We ran DFT (r2SCAN) on Tl$_{3}$Pu$_{2}$TiS$_{6}$ [C2/m, No. 12] and found that its electron density of states mass is 6.2 m_e, its effective density of conduction states at 300 K is 3.9e+20 per cm³, its distance to the next conduction band of its spin is 0.00 eV, its distance to the conduction bottom of the other spin is 0.47 eV, its hole mass is 5.6 m_e and its hole density of states mass is 4.3 m_e.
We ran DFT (r2SCAN) on PdAs2 [C2/c] and found that its electron density of states mass is 0.79 m_e, its effective density of conduction states at 300 K is 1.8e+19 per cm³, its distance to the next conduction band is 0.25 eV, its hole mass is 0.39 m_e, its hole density of states mass is 1.1 m_e and its effective density of valence states at 300 K is 3.1e+19 per cm³.
We ran DFT (r2SCAN) on Ca3IrO6 [P21/c] and found that its electron density of states mass is 2.3 m_e, its effective density of conduction states at 300 K is 8.6e+19 per cm³, its distance to the next conduction band of its spin is 0.21 eV, its hole mass is 3.9 m_e, its hole density of states mass is 3.5 m_e and its effective density of valence states at 300 K is 1.6e+20 per cm³.
When C$_{14}$H$_{14}$Cl$_{4}$O [P$\bar{1}$, No. 2] is calculated with r2SCAN+rVV10, the electron density of states mass is 4.8 m_e, the effective density of conduction states at 300 K is 2.7e+20 per cm³, the distance to the next conduction band is 0.00 eV, the hole mass is 12 m_e, the hole density of states mass is 8.4 m_e and the effective density of valence states at 300 K is 6.1e+20 per cm³.
When C$_{32}$H$_{30}$N$_{4}$O$_{10}$ [P$\bar{1}$, No. 2] is calculated with r2SCAN+rVV10, the electron density of states mass is 6.1 m_e, the effective density of conduction states at 300 K is 3.8e+20 per cm³, the distance to the next conduction band is 0.20 eV, the hole mass is 15 m_e, the hole density of states mass is 8.4 m_e and the effective density of valence states at 300 K is 6.1e+20 per cm³.
We ran DFT (r2SCAN) on NbON [Fdd2, No. 43] and found that its electron density of states mass is 1.1 m_e, its effective density of conduction states at 300 K is 2.9e+19 per cm³, its distance to the next conduction band is 0.51 eV, its hole mass is 0.98 m_e, its hole density of states mass is 1.7 m_e and its effective density of valence states at 300 K is 5.7e+19 per cm³.
We ran DFT (r2SCAN) on BaSr$_{2}$IrO$_{5}$ [Immm, No. 71] and found that its electron density of states mass is 8.7 m_e, its effective density of conduction states at 300 K is 6.5e+20 per cm³, its distance to the next conduction band of its spin is 0.11 eV, its hole mass is 0.70 m_e, its hole density of states mass is 5.3 m_e and its effective density of valence states at 300 K is 3.1e+20 per cm³.
When Si(NH$_{3}$)$_{2}$F$_{4}$·2NH$_{3}$ [Cmce, No. 64] is calculated with r2SCAN+rVV10, the electron density of states mass is 0.56 m_e, the effective density of conduction states at 300 K is 1e+19 per cm³, the distance to the next conduction band is 0.73 eV, the hole mass is 6.0 m_e, the hole density of states mass is 12 m_e and the effective density of valence states at 300 K is 1e+21 per cm³.
We ran r2SCAN+U on LaV(PO$_{4}$)$_{2}$ [C2/m, No. 12] and found that its electron density of states mass is 9.1 m_e, its effective density of conduction states at 300 K is 6.9e+20 per cm³, its distance to the next conduction band of its spin is 1.22 eV, its hole mass is 8.7 m_e, its hole density of states mass is 12 m_e and its effective density of valence states at 300 K is 1e+21 per cm³.
When C$_{15}$H$_{17}$NO$_{4}$ [P$\bar{1}$, No. 2] is calculated with r2SCAN+rVV10, the electron density of states mass is 7.9 m_e, the effective density of conduction states at 300 K is 5.6e+20 per cm³, the distance to the next conduction band is 0.01 eV, the hole mass is 11 m_e, the hole density of states mass is 11 m_e and the effective density of valence states at 300 K is 8.6e+20 per cm³.
We ran DFT (r2SCAN) on K$_{2}$Te$_{2}$O$_{7}$ [Imma, No. 74] and found that its electron density of states mass is 0.49 m_e, its effective density of conduction states at 300 K is 8.7e+18 per cm³, its distance to the next conduction band is 3.06 eV, its hole mass is 2.3 m_e, its hole density of states mass is 3.8 m_e and its effective density of valence states at 300 K is 1.9e+20 per cm³.
When MgAs$_{4}$ [P2$_{1}$/c, No. 14] is calculated with DFT (r2SCAN), the electron density of states mass is 0.58 m_e, the effective density of conduction states at 300 K is 1.1e+19 per cm³, the distance to the next conduction band is 0.81 eV, the hole mass is 0.38 m_e, the hole density of states mass is 0.38 m_e and the effective density of valence states at 300 K is 5.9e+18 per cm³.